compound, symmetry, system, functional, remark, result
Cd4S2SeTe, "R3m, rhombohedral", [1-100] axis strained uniaxially by +0.75%, r2SCAN, -, strain-induced change in total energy 0.233 meV atom⁻¹; σ_uniaxial (tensile > 0) 0.347 GPa
InIrMgZr, "F-43m, cubic", "+3% equibiaxial strain in (001), other strain components zero", PBEsol, -, strain-induced change in total energy 25.88 meV atom⁻¹; average in-plane stress (σ_xx + σ_yy)/2 (tensile > 0) 7.635 GPa
MnGaGe, P4/nmm, "+3.6% biaxial strain in the (001) plane, other dimensions held", WC, -, strain-induced change in total energy 32.40 meV atom⁻¹; average in-plane stress (σ_xx + σ_yy)/2 (tensile > 0) 8.962 GPa
Ag5F4I, "I4/m, tetragonal", (001) in-plane biaxial strain of +2.25%, PBEsol, -, strain-induced change in total energy 6.069 meV atom⁻¹; average in-plane stress (σ_xx + σ_yy)/2 (tensile > 0) 2.567 GPa
Cu2O2Sr, "I41/amd, tetragonal", [001] axis strained uniaxially by +1%, PBEsol+D3, -, strain-induced change in total energy 0.715 meV atom⁻¹; σ_uniaxial (tensile > 0) 1.614 GPa
zincblende CdTe, -, (111) in-plane biaxial strain of -2%, Stillinger-Weber (force field), -, strain-induced change in total energy 7.117 meV atom⁻¹; average in-plane stress (σ_xx + σ_yy)/2 (tensile > 0) -1.714 GPa
BeHg4Te5, "I-4, tetragonal", (001) in-plane biaxial strain of +2.4%, optPBE-vdW, -, strain-induced change in total energy 4.209 meV atom⁻¹; average in-plane stress (σ_xx + σ_yy)/2 (tensile > 0) 0.827 GPa
2H-AlP, -, (0001) in-plane biaxial strain of -2.25%, GFN1-xTB (tight binding), -, strain-induced change in total energy 11.15 meV atom⁻¹; average in-plane stress (σ_xx + σ_yy)/2 (tensile > 0) -3.852 GPa
Hf2SSe5Zr, "Cm, monoclinic", (001) in-plane biaxial strain of +2%, rVV10, -, strain-induced change in total energy 7.977 meV atom⁻¹; average in-plane stress (σ_xx + σ_yy)/2 (tensile > 0) 2.437 GPa
Mg3STe2, "Cc, monoclinic", (001) in-plane biaxial strain of +0.75%, PET-MAD-S 1.6 (machine-learned potential), -, strain-induced change in total energy 0.797 meV atom⁻¹; average in-plane stress (σ_xx + σ_yy)/2 (tensile > 0) 0.582 GPa
TeZn, "F-43m, cubic", +1.12% shear deformation between [110] and [001], MACE-MPA-0 (machine-learned potential), -, strain-induced change in total energy 0.337 meV atom⁻¹; τ 0.320 GPa
AuLa3S6, "P-1, triclinic", "-3.6% equibiaxial strain in (001), other strain components zero", r2SCAN, -, strain-induced change in total energy 36.36 meV atom⁻¹; average in-plane stress (σ_xx + σ_yy)/2 (tensile > 0) -6.753 GPa
Rh, Fm-3m, +2% biaxial strain in the (110) plane, MEAM (force field), -, strain-induced change in total energy 18.43 meV atom⁻¹; average in-plane stress (σ_xx + σ_yy)/2 (tensile > 0) 10.43 GPa
D024 TiPt3, P63/mmc, +1.5% biaxial strain in the (10-10) plane, MEAM (force field), -, strain-induced change in total energy 7.449 meV atom⁻¹; average in-plane stress (σ_xx + σ_yy)/2 (tensile > 0) 5.058 GPa
AlIn3P2Sb2, "Amm2, orthorhombic", [100] axis strained uniaxially by +1%, PET-OMAD-S (machine-learned potential), -, strain-induced change in total energy 0.616 meV atom⁻¹; σ_uniaxial (tensile > 0) 0.679 GPa
Ga2Ge2Te5, "P-3m1, trigonal", (0001) in-plane biaxial strain of -0.5%, rev-vdW-DF2, doubtful, strain-induced change in total energy 0.496 meV atom⁻¹